DFT results

Al2Ir2Co2FeTi (P-4m2)
functional: r2SCAN
average Bader charge of Ti: 1.52 e
average Bader charge of Fe: 0.61 e
average Bader charge of Co: -0.46 e
average Bader charge of Ir: -2.65 e
average Bader charge of Al: 2.04 e